First-principles data

formula & space group & system & functional & 50% quantile of the κ$_{L}$-weighted phonon frequency distribution [cm-1] & 90% quantile of the κ$_{L}$-weighted phonon frequency distribution [cm-1] \\
\hline
BiGa$_{8}$As$_{7}$ & F$\bar{4}$3m & calculated at 300 K & r²SCAN & 48 & 113 \\
NbFeNi$_{2}$O$_{6}$ & R3 & calculated at 600 K & r²SCAN+U & 75 & 198 \\
VZr$_{2}$Ba$_{3}$O$_{9}$ & C2/m & calculated at 300 K & r²SCAN+U & 79 & 257 \\
Pd$_{3}$Sr$_{2}$O$_{8}$ & R$\bar{3}$m & calculated at 300 K & r²SCAN & 71 & 230 \\